Simulation summary

| Formula | Space group | Method | Result |
|---|---|---|---|
| Pt2CaSr7O12 | #155 | r2SCAN | maximum longitudinal piezoelectric coefficient e33* 0.03 C/m²; largest longitudinal piezoelectric charge coefficient 0.3 pC/N; maximum shear piezoelectric charge constant 0.5 pC/N; hydrostatic d coefficient magnitude 0.0 pC/N; longitudinal g_max 2.3 mV m/N; maximum thickness-mode electromechanical coupling coefficient k_t² 0.0 % |
| PaGaHgO5 | #15 | r2SCAN | ΔE_hull 92 meV/atom; cohesion energy 5.33 eV per atom; ρ 7.16 g/cm^3; spin-orbit-corrected formation energy per atom -2.358 eV per atom |
| AlAu4Y2Ca | #166 | r2SCAN | N(EF) 0.47 per eV per atom |
| NaBiO2 | C2/c | r2SCAN | shear modulus 25 GPa; modulus of elasticity 63 GPa |
| Y16TiMo15O48 | P-1 | r2SCAN | largest local moment 1.50 μB; magnetic polarization J 0.02 T; FM stabilisation energy against the most favourable competing order -136 meV per magnetic atom |
| AgCu2CoF8 | C2 | r2SCAN+U+rVV10 | ΔE_hull 81 meV/atom; ρ 5.20 g/cm^3 |
| FeV12Si3 | #47 | r2SCAN | V/N 13 A^3/atom |
| CaSrCs2As2 | #115 | r2SCAN+rVV10 | ΔE_hull 12 meV/atom; cohesion energy 3.01 eV per atom; ρ 3.92 g/cm^3 |
| Pd6YCa | #123 | r2SCAN | reflectivity (450 nm) 50 %; reflectivity (550 nm) 49 %; reflectivity (633 nm) 42 %; reflectivity (650 nm) 44 % |
| Ga6La4O15 | #46 | r2SCAN | per-axis rms displacement of La atoms from equilibrium at 298 K 0.079 Å; per-axis rms displacement of Ga atoms from equilibrium at 298 K 0.080 Å; per-axis rms displacement of O atoms from equilibrium at 298 K 0.098 Å |
| RaMg2RuH8 | P42/mmc | r2SCAN | CBM effective mass 0.63 m_e |
| Al2La3Si3 | #63 | r2SCAN | plasma energy ħω_p 2.13 eV; √⟨v_F²⟩ 3.14 ×10⁵ m/s; ρλ 37.8 ×10⁻¹⁶ Ω m²; ωp,min 1.87 eV; largest principal value of ωp 2.38 eV; best-axis ρλ 30.5 ×10⁻¹⁶ Ω m² |